Computed values

trigonal K2Sn2PSb [P3m1] by DFT (LDA) → cell volume (6 atoms) 184.9 Å³
Cu3Zn2Ga8 [P2/m] by DFT-r2SCAN → cell volume 208.5 Å³, number of atoms in the cell 13
orthorhombic CaMg5Ag2 [Immm] by DFT-PBEsol → cell volume 361.0 Å³, number of atoms in the cell 16
hexagonal VMoN2 [P63/mmc] by DFT-r2SCAN → cell volume 76.08 Å³, number of atoms in the cell 8
tetragonal K5Sr2As3 [I4/mmm] by DFT-PBE → cell volume 737.8 Å³, number of formula units Z 2
Pd2Zn3 [P4/mmm] by DFT (LDA) → cell volume (10 atoms) 134.2 Å³
monoclinic TiSi2O6 [C2/c] by r2SCANh → cell volume 501.5 Å³, number of formula units Z 4
gamma-CuTi-type TiAg by HISS → cell volume 68.92 Å³, number of formula units Z 2
monoclinic PbSnSSe [C2/m] by DFT-PBEsol → cell volume 413.4 Å³, number of formula units Z 4, volume per atom 25.84 Å³
Ba2Pt [R-3m] by DFT-r2SCAN → cell volume (hexagonal axes) 413.8 Å³, number of atoms in the cell 9
cubic CoIn2O4 [Fd-3m] by r2SCAN+U → cell volume 716.8 Å³, number of formula units Z 8
Na2CdGeS4 [I-4] by r2SCAN+rVV10 → cell volume 387.0 Å³, number of atoms in the cell 16, volume per atom 24.19 Å³